Simulation summary

When La3CuGeS7 (space group P63) is calculated with r2SCAN with HSE06 band edges, the p type limit above valence band is 0.00 eV and the n type limit below conduction band is 0.55 eV.

We ran DFT-r2SCAN on monoclinic Y₃IrC₄ (space group C2/m, #12) and found that its nearest neighbours (C–C) is 1.34 Å, its nearest neighbours (Ir–C) is 1.95 Å and its nearest neighbours (Y–C) is 2.38 Å.

When monoclinic ScAg₂AsS₄ (space group P2/m, #10) is calculated with DFT-PBEsol, the formation energy is -0.65 eV/atom.

When the (102) surface plane of tetragonal BaMnPF (space group P4/nmm, #129) (outermost layer MnF, subsurface Ba, from the bulk band edges) is calculated with DFT-r2SCAN, the surface electron affinity is 1.97 eV.

When the (001) surface of Cr2Al3 (space group P4132) (12.9 Å film) is calculated with DFT-PBEsol (remark: doubtful), the density of states within about 0.2 eV of the Fermi level is 0.765 states/eV per atom, the spin polarisation near the Fermi level is 4.52 % and the largest spin moment on one atom is 1.889 μB.

We ran r2SCAN+rVV10 on the (100) surface plane of orthorhombic Sr₅In₂P₆ (space group Pbam, #55) (outermost layer P, subsurface Sr, from the bulk band edges) and found that its surface ionization energy is 3.57 eV.

We ran r2SCAN+rVV10 on rhombohedral KBa₃US₆ (space group R3̄c, #167) and found that its formation energy is -2.16 eV/atom.

We ran DFT-r2SCAN on orthorhombic La₂AlSi (space group Amm2, #38) and found that its net magnetic moment is 0.00 μB/atom.

We ran DFT-r2SCAN on hexagonal SrCuSn (space group P6̄m2, #187) and found that its absorption of a small sphere in water (400 to 700 nm) is 28 μm²/μm³ and its absorption of a small sphere in water (700 to 1350 nm) is 12 μm²/μm³.

When Rh2IrSb (space group I4/mmm) (on the lattice of Rh2CoSb) is calculated with SevenNet-l3i5 (machine-learned potential), the lowest optical phonon at the zone centre (negative if imaginary) is 86.25 cm⁻¹.

When the (110) surface plane of tetragonal Ga₄SiSe₄ (space group I4̄, #82) is calculated with DFT-r2SCAN, the surface energy is 0.45 J/m2.

We ran DFT-r2SCAN on monoclinic Pd₃Pt₂Bi₂ (space group C2/m, #12) and found that its states at Fermi level with spin-orbit coupling is 0.63 per eV per atom.

We ran DFT-r2SCAN on monoclinic MgZnGe₂O₆ (space group C2/c, #15) (temperature: 300 K) and found that its lattice thermal conductivity within one 100 nm grain (a) is 3.3 W/(m K), its lattice thermal conductivity within one 100 nm grain (b) is 2.6 W/(m K) and its lattice thermal conductivity within one 100 nm grain (c) is 4.8 W/(m K).

When triclinic C₁₃H₁₂Br₂N₄OPb (space group P1̄, #2) is calculated with r2SCAN+rVV10, the mean Bader basin volume (Pb) is 23.6 Å³, the mean Bader basin volume (C) is 9.4 Å³, the mean Bader basin volume (O) is 16.2 Å³, the mean Bader basin volume (N) is 13.3 Å³, the mean Bader basin volume (H) is 6.2 Å³ and the mean Bader basin volume (Br) is 40.6 Å³.

We ran r2SCAN+rVV10 on a ZrSiO₄(110)/TeO₂(101) junction and found that its work of separation is 0.74 J/m², its shortest distance across is 2.10 Å and its interface dipole is 0.86 eV.

We ran DFT-r2SCAN on Ni2CrS4 (space group Imma) and found that its nearest neighbours (Ni–S) is 2.18 Å and its nearest neighbours (Cr–S) is 2.36 Å.